Computed values

We ran rVV10 on Mo5Ge3 (P63/mcm, no. 193) and found that its unit cell volume (Z = 2) is 253.0 Å³.